Calculated properties

Formula  Symmetry  System  Functional  Remark  DOS near EF (about ±0.4 eV) [states/eV per atom]
CsCl-type PdYb  -  neutral Pd-on-Yb antisite defect (Pd_Yb), 32-atom host supercell  PBEsol  doubtful: the average over energy may be far from the value at the Fermi level itself, and can even change the other way  7.868
Al2In3N3As2  Cm, #8  neutral Li in an interstitial position (Li_i), 30-atom host supercell  r²SCAN+SOC  -  0.099
InPt2ScSr  I-4m2, #119  Mg replacing In (Mg_In), 1 out of 5  r²SCAN+SOC  -  0.576
PtSc6Se2  P-62m, #189  neutral missing Sc atom (V_Sc) (11-fold site), 27-atom host supercell  optB88-vdW  -  1.065